Simulation summary

Calculations on the Zr2Se(010)/hexagonal MoTe2(0001) interface with r2SCAN+rVV10 yield a shortest film–substrate distance of 2.94 Å and an interface dipole of -0.35 eV.

With r2SCAN+rVV10, we obtain for Rb3Sc2PuS6 (C2/m, No. 12) an E_form of -2.0 eV/atom.